[r2SCAN] LiScIrSb (F-43m, #216): ρ = 9.20 g/cm³, E_compound − E_competing phases = 37 meV/atom, energy of cohesion = 4.70 eV per atom
[r2SCAN] Y2RuAg2 (I4/mmm, #139): volume = 20.6 A^3/atom